Zn3Mo2O9 (P21/m), Mo on the Zn site, at (0.35, 0.25, 0.2), Wyckoff 2e, for the growth condition that minimizes the defect's E_f / r2SCAN with HSE06 band edges / formation energy in the +3 charge state with the Fermi level at the valence band maximum -4.05 eV / formation energy in the +2 charge state with the Fermi level at the valence band maximum -2.82 eV / formation energy in the +1 charge state with the Fermi level at the valence band maximum -0.46 eV / formation energy in the 0 charge state with the Fermi level at the valence band maximum 3.27 eV
Ag16AuB15O32 (P1) / r2SCANh / calculated minimum direct band gap 1.84 eV / mass per unit volume 4.73 g/cm³
VCo2B4 (Immm) / r2SCAN / mass per unit volume 6.55 g/cm³ / formation energy ΔE_cp relative to the most competing phases -4 meV/atom / atomisation energy per atom 6.04 eV/atom / density of states at the Fermi level 0.30 per eV per atom
Zr5Si2Te2 (Cmce) / r2SCAN / C44 61.0 GPa / C55 67.9 GPa / C66 53.5 GPa
TaPt4Zn3 (P4/mmm) / r2SCAN / unscreened free-carrier plasma energy ħω_p 5.90 eV / lowest bare plasma energy over all polarisations 5.76 eV / ħω of the lowest plasmon 17.37 eV / −Re(ε)/Im(ε) at a wavelength of 633 nm 0.41 / fraction of incident sunlight absorbed by an opaque specimen 35 % / T_vis of a 10 nm film 24 %
1T-chromium diselenide, non-spin-polarized / r2SCAN+rVV10 / mass per unit volume 6.11 g/cm³ / atomisation energy per atom 3.35 eV/atom / density of states at the Fermi level 0.56 per eV per atom
monoclinic Ba2BiSbO6, H interstitial / HSE06 / (+1/-1) CTL above the VBM 2.43 eV / (+1/-1) CTL below the CBM 0.38 eV
MnCo2Ru (P4/mmm) / r2SCAN / ε_2^inter(0.5 eV) 42 / ε_2^inter(0.75 eV) 43 / ε_2^inter(1 eV) 41 / ε_2^inter(1.25 eV) 42 / ε_2^inter(1.5 eV) 46 / ε_2^inter(2 eV) 50
AlSi2C2N (Cmc21) / r2SCAN, without spin-orbit coupling, over all directions / electron band mass 0.41 m₀
ZnInGaO4 (indium gallium zinc oxide) (R3m), K interstitial / DD-RSH-CAM / (+1/0) CTL above the VBM 4.44 eV / (+1/0) CTL below the CBM 0.03 eV
KBaSeBr (P4/mmm) / r2SCAN+rVV10 / enthalpy of formation -2.1 eV/atom
Ba3CaNp2O9 (C2/m) / HSE06 / calculated minimum direct band gap 3.11 eV
Y4GaTe2S (P2/m) / r2SCAN+rVV10 / C11 121 GPa / C12 38.6 GPa / C13 45.9 GPa / C22 109 GPa / C23 53.9 GPa / C33 114 GPa
BeZn4SeTe4 (Imm2), +1.5% biaxial strain parallel to (100) / PBEsol / frequency of the lowest Γ-point optical mode (negative values denote imaginary frequencies) 44.22 cm⁻¹
La5Ru2Au (I4/mcm) / r2SCAN / La 5d projected DOS at the Fermi level (states/eV per La atom) 0.76 / La 4f projected DOS at the Fermi level (states/eV per La atom) 0.080 / Ru 4d projected DOS at the Fermi level (states/eV per Ru atom) 0.21 / Au 5d projected DOS at the Fermi level (states/eV per Au atom) 0.040
film of cubic BeSe (100) on rhombohedral CaCO3 (10-14) / r2SCAN+rVV10 with HSE06 band edges / valence-band edge of BeSe above that of CaCO3 2.93 eV / conduction-band edge of BeSe above that of CaCO3 -0.87 eV
La3Cd4 (Immm) / MACE-MPA-0 (machine-learned potential) (remark: without LO-TO splitting) / highest phonon wavenumber at q = 0 (without LO–TO splitting) 122 cm⁻¹
Heusler Ir2MnAl / r2SCAN / mass per unit volume 14.11 g/cm³ / formation energy ΔE_cp relative to the most competing phases 18 meV/atom / atomisation energy per atom 6.02 eV/atom / density of states at the Fermi level 0.44 per eV per atom
Zr9Mo4P (P63/mmc) / r2SCAN / DOS at E_F 0.71 per eV per atom
YRhIrSi2 (I-4m2) / r2SCAN / DOS at E_F 0.39 per eV per atom
YPd2Si (P63/mmc), neutral Y interstitial, 32-atom cell / LDA / electronic density of states near the Fermi level (within about 0.4 eV) 0.533 states/eV per atom
Sr2Fe(CO3)F5 (P21/c) / r2SCAN+U shifted to the HSE06 gap / static refractive index n(0) 1.58 / ε_inf 2.48 / n at 589 nm 1.59 / birefringence Δn at long wavelengths 0.103 / optical birefringence at 589 nm 0.114 / Abbe's number 49
TaNi2Cu (Pmmn) / r2SCAN / L* (CIELAB colour) 78 / redness (a*) 1 / b* coordinate in CIELAB colour space -2 / colour coordinate C* (CIELAB) 2
Sr4Ir2Ga3 (C2/m) / r2SCAN / number of 5d electrons per iridium atom in filled states 8.3 / Ir 5d-band center vs. E_F (occupied states) -2.42 eV / number of 4s electrons per gallium atom in filled states 1.4 / Ga 4s-band center vs. E_F (occupied states) -6.31 eV / number of 4p electrons per gallium atom in filled states 2.6 / Ga 4p-band center vs. E_F (occupied states) -2.44 eV